First-principles data

[r²SCAN+rVV10] Pu3Rb3Se8Sn (R-3m): electrons per atom (filled shells, Rb 4p) = 6.0, band centre from the Fermi level (filled shells, Rb 4p) = -11.42 eV, electrons per atom (filled shells, Pu 6d) = 2.0, electrons per atom (filled shells, Pu 5f) = 5.1, band centre from the Fermi level (filled shells, Pu 5f) = -1.11 eV, electrons per atom (filled shells, Sn 5s) = 1.4
[DFT (r2SCAN)] CsSn2(AsO4)3 (R-3c): hole mass (in the ab plane) = 12 m_e, hole mass (along c) = 21 m_e
[r²SCAN+rVV10] Ta2O5 (110) with a SrTe (100) overlayer: work of separation = 0.847 J/m², shortest distance across = 2.52 Å, interface dipole = -0.166 eV
[r²SCAN+U] CoLa2O6Zn (R-3): mean spins with what they induce (Co) = 1 μB
[DFT (r2SCAN)] Sr2Pd4In5 (Fmmm): unscreened plasma energy of free electrons = 4.48 eV, least unscreened plasma energy over polarisations = 3.92 eV, lowest plasmon = 10.89 eV, plasmonic quality −ε1/ε2 at 633 nm = 0.67, sunlight absorbed by an opaque piece = 35 %, daylight through a 10 nm film = 41 %
[DFT (r2SCAN)] Cr9Mn3S16 (R3m): electrons per atom (filled shells, Mn 3d) = 5.3, band centre from the Fermi level (filled shells, Mn 3d) = -3.34 eV, electrons per atom (filled shells, Cr 3d) = 4.7, band centre from the Fermi level (filled shells, Cr 3d) = -2.66 eV, electrons per atom (filled shells, S 3p) = 4.8, band centre from the Fermi level (filled shells, S 3p) = -3.67 eV
[r²SCAN+rVV10] C6H7K2NO9S (P-1): electrons per atom (filled shells, K 3p) = 6.0, band centre from the valence band top (filled shells, K 3p) = -11.90 eV, electrons per atom (filled shells, C 2p) = 2.6, band centre from the valence band top (filled shells, C 2p) = -5.10 eV, electrons per atom (filled shells, O 2p) = 4.7, band centre from the valence band top (filled shells, O 2p) = -3.96 eV
[r²SCAN+U] CoCr(BO3)2 (R-3): mean electron effective mass = 3.00 m_e